cubic Co<sub>2</sub>FeAl (100)/orthorhombic AgCuS (010) by r²SCAN+rVV10 -> shortest interatomic distance across the interface 2.20 Å, interface dipole Δ -0.768 eV
hexagonal ScB<sub>2</sub> (10-11)/cubic AlAs (110) by r²SCAN+rVV10 -> shortest interatomic distance across the interface 2.09 Å, interface dipole Δ -0.808 eV
cubic FeCo (110)/orthorhombic LaFeO<sub>3</sub> (100) by r²SCAN+rVV10 -> shortest interatomic distance across the interface 2.00 Å, interface dipole Δ 1.17 eV
Pnma Co2Si(100) on P21/m PbTi3O7(100), fit 3 by r²SCAN+rVV10 -> shortest interatomic distance across the interface 1.83 Å, interface dipole Δ 1.01 eV
cubic Mo (111)/trigonal Se (10-10) by r²SCAN+rVV10 -> shortest interatomic distance across the interface 2.43 Å, interface dipole Δ -1.05 eV
cubic TbHg (110)/cubic RuSi (110) by r²SCAN+rVV10 -> shortest interatomic distance across the interface 2.61 Å, interface dipole Δ -1.68 eV
cubic MgAl<sub>2</sub>O<sub>4</sub> (100)/cubic InP (100), fit 2 by r²SCAN+rVV10 -> shortest interatomic distance across the interface 2.14 Å
trigonal SiO<sub>2</sub> (01-11)/cubic SrF<sub>2</sub> (110) by r²SCAN+rVV10 -> shortest interatomic distance across the interface 1.61 Å
orthorhombic Sr<sub>2</sub>In<sub>2</sub>O<sub>5</sub> (100)/cubic RbMnF<sub>3</sub> (100) by r²SCAN+rVV10 -> shortest interatomic distance across the interface 1.96 Å
rhombohedral Ti<sub>5</sub>Al<sub>2</sub>C<sub>3</sub> (0001)/rhombohedral Bi<sub>2</sub>Se<sub>3</sub> (0001) by r²SCAN+rVV10 -> shortest interatomic distance across the interface 2.51 Å, interface dipole Δ -0.71 eV
cubic Au (111)/tetragonal NbAs (001) by r²SCAN+rVV10 -> shortest interatomic distance across the interface 2.73 Å
tetragonal WSi<sub>2</sub> (001)/monoclinic Y<sub>2</sub>SiO<sub>5</sub> (10-1) by r²SCAN+rVV10 -> shortest interatomic distance across the interface 1.76 Å, interface dipole Δ 0.53 eV